| Formula | Symmetry | Method | ρλ product along the least favorable axis [×10⁻¹⁶ Ω m²] |
|---|---|---|---|
| SrMgSn2 | Pnma, #62 | r²SCAN | 194 |
| VRh8Ga2 | C2/m, #12 | r²SCAN | 18.9 |
| Rh4Ge3As | Pm, #6 | r²SCAN | 76.4 |
| Ca6Zn2Sn | Immm | r²SCAN | 54.1 |